Computed values

According to r²SCAN + spin-orbit coupling, hole carriers in Ag$_{8}$SF$_{6}$ in R$\bar{3}$ (remark: The undoped crystal's own electrons and holes change the coefficient by 10 μV/K or more up to 10¹⁸ per cm³ at 300 K, up to 10²⁰ at 600 K and up to 10²⁰ at 900 K, and the second set's often at heavier doping and lower temperature too. Those values, of which some even have their sign reversed, hang on the gap, and on giving electrons and holes the same relaxation time. r2SCAN usually makes a gap too narrow. HSE06 gives these bands a gap of 1.08 eV) has a S at carrier concentration 1e+18 cm⁻³ and T = 900 K of -141 μV/K, a S at carrier concentration 1e+19 cm⁻³ and T = 900 K of -119 μV/K, a S at carrier concentration 1e+20 cm⁻³ and T = 900 K of 162 μV/K and a S at carrier concentration 1e+21 cm⁻³ and T = 900 K of 178 μV/K. At the HSE06 + spin-orbit coupling level, CB electrons in BaSr$_{2}$AsN in P4/mmm shows a S at carrier concentration 1e+18 cm⁻³ and T = 900 K of -210 μV/K, a S at carrier concentration 1e+19 cm⁻³ and T = 900 K of -302 μV/K and a S at carrier concentration 1e+20 cm⁻³ and T = 900 K of -155 μV/K. According to r²SCAN + spin-orbit coupling, hole carriers in Sr$_{2}$ZnTe$_{2}$F$_{2}$ in P$\bar{4}$m2 has a S at carrier concentration 1e+18 cm⁻³ and T = 900 K of 738 μV/K, a S at carrier concentration 1e+19 cm⁻³ and T = 900 K of 540 μV/K, a S at carrier concentration 1e+20 cm⁻³ and T = 900 K of 346 μV/K and a S at carrier concentration 1e+21 cm⁻³ and T = 900 K of 164 μV/K. According to HSE06 + spin-orbit coupling, hole carriers in apatite-type Ba$_{2}$La$_{3}$Si$_{3}$O$_{12}$F (remark: The holes are so heavy that they may hop rather than move in bands, which the calculation assumes) has a S at carrier concentration 1e+18 cm⁻³ and T = 900 K of 815 μV/K, a S at carrier concentration 1e+19 cm⁻³ and T = 900 K of 617 μV/K, a S at carrier concentration 1e+20 cm⁻³ and T = 900 K of 419 μV/K and a S at carrier concentration 1e+21 cm⁻³ and T = 900 K of 226 μV/K. At the HSE06 + spin-orbit coupling level, CB electrons in Ag$_{2}$SiS$_{3}$ in P2$_{1}$/c shows a S at carrier concentration 1e+18 cm⁻³ and T = 900 K of -473 μV/K, a S at carrier concentration 1e+19 cm⁻³ and T = 900 K of -279 μV/K and a S at carrier concentration 1e+20 cm⁻³ and T = 900 K of -116 μV/K. According to HSE06 + spin-orbit coupling, CB electrons in PtGe$_{2}$Te$_{2}$Se$_{2}$ in C2/m has a S at carrier concentration 1e+18 cm⁻³ and T = 900 K of -77 μV/K, a S at carrier concentration 1e+19 cm⁻³ and T = 900 K of -254 μV/K, a S at carrier concentration 1e+20 cm⁻³ and T = 900 K of -239 μV/K and a S at carrier concentration 1e+21 cm⁻³ and T = 900 K of -111 μV/K. According to HSE06 + spin-orbit coupling, holes in CaSn2Se3 in Immm has a S at carrier concentration 1e+18 cm⁻³ and T = 900 K of 373 μV/K, a S at carrier concentration 1e+19 cm⁻³ and T = 900 K of 323 μV/K, a S at carrier concentration 1e+20 cm⁻³ and T = 900 K of 173 μV/K and a S at carrier concentration 1e+21 cm⁻³ and T = 900 K of 97 μV/K. According to r²SCAN + spin-orbit coupling, hole carriers in Ge$_{2}$SiS$_{6}$ in Ibam has a S at carrier concentration 1e+18 cm⁻³ and T = 900 K of 715 μV/K, a S at carrier concentration 1e+19 cm⁻³ and T = 900 K of 516 μV/K, a S at carrier concentration 1e+20 cm⁻³ and T = 900 K of 320 μV/K and a S at carrier concentration 1e+21 cm⁻³ and T = 900 K of 133 μV/K. At the r²SCAN + spin-orbit coupling level, hole carriers in BaSr$_{2}$CaSb$_{2}$O in I4mm (remark: The undoped crystal's own electrons and holes change the coefficient by 10 μV/K or more up to 10¹⁸ per cm³ at 900 K, and the second set's often at heavier doping and lower temperature too. Those values hang on the gap, and on giving electrons and holes the same relaxation time. r2SCAN usually makes a gap too narrow. HSE06 gives these bands a gap of 1.27 eV) shows a S at carrier concentration 1e+18 cm⁻³ and T = 900 K of 570 μV/K, a S at carrier concentration 1e+19 cm⁻³ and T = 900 K of 382 μV/K, a S at carrier concentration 1e+20 cm⁻³ and T = 900 K of 197 μV/K and a S at carrier concentration 1e+21 cm⁻³ and T = 900 K of 78 μV/K. At the HSE06 + spin-orbit coupling level, CB electrons in Cu$_{2}$ZnGeSe$_{2}$S$_{2}$ in Fmm2 shows a S at carrier concentration 1e+18 cm⁻³ and T = 900 K of -494 μV/K, a S at carrier concentration 1e+19 cm⁻³ and T = 900 K of -308 μV/K and a S at carrier concentration 1e+20 cm⁻³ and T = 900 K of -165 μV/K. According to r²SCAN + spin-orbit coupling, CB electrons in Cs$_{2}$Pd$_{3}$S$_{4}$ in Fmmm has a S at carrier concentration 1e+18 cm⁻³ and T = 900 K of -779 μV/K, a S at carrier concentration 1e+19 cm⁻³ and T = 900 K of -585 μV/K, a S at carrier concentration 1e+20 cm⁻³ and T = 900 K of -387 μV/K and a S at carrier concentration 1e+21 cm⁻³ and T = 900 K of -189 μV/K. According to HSE06 + spin-orbit coupling, CB electrons in Ca$_{3}$Al$_{2}$N$_{4}$ in C2/c has a S at carrier concentration 1e+18 cm⁻³ and T = 900 K of -666 μV/K, a S at carrier concentration 1e+19 cm⁻³ and T = 900 K of -469 μV/K, a S at carrier concentration 1e+20 cm⁻³ and T = 900 K of -274 μV/K and a S at carrier concentration 1e+21 cm⁻³ and T = 900 K of -110 μV/K. At the r²SCAN + spin-orbit coupling level, CB electrons in bismuth oxysulphide (Bi$_{2}$O$_{2}$S) in Pnnm (remark: The undoped crystal's own electrons and holes change the coefficient by 10 μV/K or more up to 10¹⁸ per cm³ at 900 K, and the second set's often at heavier doping and lower temperature too. Those values hang on the gap, and on giving electrons and holes the same relaxation time. r2SCAN usually makes a gap too narrow. HSE06 gives these bands a gap of 1.25 eV) shows a S at carrier concentration 1e+18 cm⁻³ and T = 900 K of -436 μV/K, a S at carrier concentration 1e+19 cm⁻³ and T = 900 K of -279 μV/K and a S at carrier concentration 1e+20 cm⁻³ and T = 900 K of -128 μV/K. At the HSE06 + spin-orbit coupling level, electrons in Ag2BiScS4 in P2/m shows a S at carrier concentration 1e+18 cm⁻³ and T = 900 K of -662 μV/K, a S at carrier concentration 1e+19 cm⁻³ and T = 900 K of -473 μV/K, a S at carrier concentration 1e+20 cm⁻³ and T = 900 K of -285 μV/K and a S at carrier concentration 1e+21 cm⁻³ and T = 900 K of -126 μV/K. At the r²SCAN + spin-orbit coupling level, hole carriers in Sr$_{2}$As$_{6}$O$_{11}$ in P1 shows a S at carrier concentration 1e+18 cm⁻³ and T = 900 K of 740 μV/K, a S at carrier concentration 1e+19 cm⁻³ and T = 900 K of 541 μV/K, a S at carrier concentration 1e+20 cm⁻³ and T = 900 K of 343 μV/K and a S at carrier concentration 1e+21 cm⁻³ and T = 900 K of 148 μV/K. According to HSE06 + spin-orbit coupling, electrons in WO3 in P21/c has a S at carrier concentration 1e+18 cm⁻³ and T = 900 K of -688 μV/K, a S at carrier concentration 1e+19 cm⁻³ and T = 900 K of -490 μV/K, a S at carrier concentration 1e+20 cm⁻³ and T = 900 K of -292 μV/K and a S at carrier concentration 1e+21 cm⁻³ and T = 900 K of -117 μV/K.